## KPtB (Cmce)
r2SCAN meta-GGA results
solar absorptivity of a planar surface: 54 %
−ε′/ε″ (633 nm): 0.66
reflectance R at λ = 633 nm: 50 %
visible light transmittance of a film 10 nm thick: 57 %
633 nm reflectivity contrast between light polarizations: 56 points
median-to-maximum ratio of the plasma frequencies along the three principal axes: 0.99